| formula | symmetry | system | functional | result |
|---|---|---|---|---|
| Ba2PbSnO6 | #225 | - | r2SCAN | decomposition energy ΔE_d (compound minus competing phases) 12 meV/atom |
| ZrHg | Pm-3m | no spin | r2SCAN | crystallographic density D_x 11.29 g/cc; E_coh per atom 3.29 eV per atom; DOS at the Fermi level 0.151 per eV per atom |